formula  space group  method  remark  m$_{e}$* [m₀]
AgSr$_{2}$LiAs$_{2}$  P$\bar{6}$m2  DFT (PBEsol)  doubtful: the gap is so narrow that the bands may be inverted  0.03